intermetallic YAg$_6$In$_6$ (space group Immm, #71) / r2SCAN / ΔE$_f$: -0.20 eV per atom
intermetallic Ni$_3$Cu$_2$Al$_3$ (space group P-1, #2) / r2SCAN / ΔE$_f$: -0.40 eV per atom
intermetallic Sc$_3$Ag$_3$Au$_2$ (space group P-62m, #189) / r2SCAN / ΔE$_f$: -0.50 eV per atom
Cs₄Pa₃US₁₂ (space group Im3̄m, #229) / r²SCAN+rVV10 / ΔE$_f$: -1.80 eV per atom
spinel ZnCr$_2$Se$_4$ / PBE / ΔE$_f$: -0.59 eV per atom
magnesium telluride (MgTe) (space group Pmmn, #59) / SCAN+rVV10 (remark: doubtful: it includes the strain energy of another functional's geometry) / ΔE$_f$: -0.89 eV per atom [observed: MgTe (wurtzite (B4), P63mc): formation enthalpy -208 kJ/mol (298 K)]
potassium diuranate (K$_2$U$_2$O$_7$) (space group P2$_1$/c, #14) / HSE06 / ΔE$_f$: -3.06 eV per atom [observed: K2U2O7 (R-3m): formation enthalpy -3.0627 eV/atom (298.15 K, solution calorimetry)]
intermetallic La$_2$Rh$_3$Cd (space group R-3m, #166) / LDA (remark: doubtful: it includes the strain energy of another functional's geometry) / ΔE$_f$: -0.54 eV per atom
intermetallic VPd$_2$Au$_2$ (space group I4/mmm, #139) / r2SCAN / ΔE$_f$: -0.18 eV per atom
ScCoBC (space group Pmc2$_1$, #26) / r²SCAN+rVV10 / ΔE$_f$: -0.39 eV per atom
CsTi$_3$O(PO$_4$)(P$_2$O$_7$)$_2$ (space group Cm, #8) / r2SCAN / ΔE$_f$: -2.75 eV per atom
BaAs$_2$S$_4$ (space group P1, #1) / r²SCAN+rVV10 / ΔE$_f$: -0.84 eV per atom
copper zirconium selenide Cu$_2$ZrSe$_3$ (space group C2/m, #12) / r2SCAN / ΔE$_f$: -0.89 eV per atom
cupric oxide (CuO) (space group P4$_2$/mmc, #131) / r²SCAN+rVV10 / ΔE$_f$: -0.79 eV per atom [observed: CuO (C2/c): formation enthalpy -157 kJ/mol, or -0.814 eV/atom (298 K)]
Ga$_3$AlSbP$_2$N (space group Pmm2, #25) / PBEsol / ΔE$_f$: -0.31 eV per atom
intermetallic Co$_3$NiMn$_4$ (space group Im-3m, #229) / r2SCAN / ΔE$_f$: -0.21 eV per atom
intermetallic HfIrIn$_5$ (space group P4/mmm, #123) / r2SCAN / ΔE$_f$: -0.21 eV per atom
MgLaAg2Hg2 (space group P-3m1) / HSE06 / ΔE$_f$: -0.34 eV per atom
intermetallic Sc$_2$CoPdGa$_4$ (space group Amm2, #38) / r2SCAN / ΔE$_f$: -0.64 eV per atom
KH3Se2O6 (space group Pbcn) / r²SCAN0 / ΔE$_f$: -1.08 eV per atom [observed: formation enthalpy -1329.1 kJ/mol (polycrystal, 298.15 K, solution calorimetry)]
hafnium niobium germanide HfNbGe (space group I4/mmm, #139) / r2SCAN / ΔE$_f$: -0.69 eV per atom
HgCd$_2$SSe$_2$ (space group P3m1, #156) / r2SCAN / ΔE$_f$: -0.47 eV per atom
Ca$_2$CuO$_2$F$_2$ (space group I4/mmm, #139) / r2SCAN / ΔE$_f$: -2.96 eV per atom
intermetallic ThCo$_2$Sn$_2$ (space group P4/nmm, #129) / r2SCAN / ΔE$_f$: -0.26 eV per atom
sodium actinium sulfide NaAcS$_2$ (space group R-3m, #166) / r2SCAN / ΔE$_f$: -2.10 eV per atom
hafnium indium bismuth selenide HfInBiSe (space group Cmm2, #35) / r²SCAN+rVV10 / ΔE$_f$: -0.66 eV per atom
mercury zinc cadmium selenide HgZnCdSe$_3$ (space group Cc, #9) / PET-OMat-S (machine-learned potential) / ΔE$_f$: -0.50 eV per atom
YInCO (space group P6$_3$mc, #186) / MS-B86bl / ΔE$_f$: -1.11 eV per atom
BaYCuTe2Se (space group Cmc21) / r2SCAN / ΔE$_f$: -1.60 eV per atom
barium magnesium neptunium oxide Ba$_2$MgNpO$_6$ (space group Fm-3m, #225) / r2SCAN / ΔE$_f$: -3.23 eV per atom [observed: formation enthalpy -3096.9 kJ/mol (298.15 K)]
Ni$_3$GeB (space group P6$_3$/mmc, #194) / r2SCAN / ΔE$_f$: -0.20 eV per atom
CaLaSn (space group I4/mmm) / r2SCAN / ΔE$_f$: -0.77 eV per atom